First-principles data

Calculations on chalcopyrite CuAlS2 (I-42d) (+1% uniaxial strain along [001]) with GGA-PBEsol yield a lowest optical phonon frequency at Γ (imaginary shown as negative) of 81.73 cm⁻¹, a mean clamped-ion dielectric constant of 6.917, an isotropically averaged refractive index n(λ → ∞) of 2.630 and a birefringence (n$_{e}$ − n$_{o}$) of 0.001. Measurements on unstrained CuAlS2 (chalcopyrite, I-42d) find a refractive index of 2.4.